{"formula": "intermetallic Sc4Ru3Cu4Zn7", "sg": "P4/mmm", "xc": "r2SCAN", "unit cell volume [Å³]": 264.6, "number of formula units Z": 1}
{"formula": "lithium cobalt niobium oxide Li24CoNb7O32", "sg": "Cm", "xc": "HSEsol", "unit cell volume [Å³]": 1137, "number of atoms in the cell": 128}
{"formula": "rubidium iridium lead hydride RbIrPbH6", "sg": "F-43m", "xc": "PBEsol", "unit cell volume (Z = 4) [Å³]": 473.4}
{"formula": "LiMo2O5(AsO4)", "sg": "Pmmn", "xc": "r2SCANh", "unit cell volume (Z = 2) [Å³]": 365.3}
{"formula": "jalpaite (Ag3CuS2)", "xc": "HSE06+D3", "unit cell volume (48 atoms) [Å³]": 816.5}
{"formula": "intermetallic Sc3IrRh2Ga3", "sg": "P-62m", "xc": "r2SCAN", "unit cell volume (9 atoms) [Å³]": 148.5, "volume per atom [Å³]": 16.50}
{"formula": "InTe", "sg": "P63/mmc", "xc": "PBE+D3(BJ)", "unit cell volume [Å³]": 283.4, "number of formula units Z": 4, "volume per atom [Å³]": 35.43}
{"formula": "tantalum ruthenium oxide TaRuO4", "sg": "Cmmm", "xc": "PET-OMat-S (machine-learned potential)", "unit cell volume [Å³]": 138.0, "number of atoms in the cell": 12, "volume per atom [Å³]": 11.50}
{"formula": "intermetallic BaPd3Zn2", "sg": "P6/mmm", "xc": "PBEsol", "unit cell volume [Å³]": 110.5, "number of formula units Z": 1}
{"formula": "lithium oxide Li7O2", "sg": "Pmmn", "xc": "r2SCAN", "unit cell volume (18 atoms) [Å³]": 231.7}
{"formula": "gallium phosphide (GaP)", "sg": "P63mc", "xc": "r2SCAN", "unit cell volume [Å³]": 324.0, "number of atoms in the cell": 16}
{"formula": "nickel palladium silicide Ni5PdSi3", "sg": "Amm2", "xc": "GFN1-xTB (tight binding)", "unit cell volume (18 atoms) [Å³]": 237.3}